First-principles data

| compound | space group | theory | result |
|---|---|---|---|
| BaOsF6 | R-3 | HISS | cell volume per atom 14.8 Å³ per atom |
| RaTi(AsO4)2 | C2/m | HSE06 | calculated VBM–CBM gap 4.41 eV |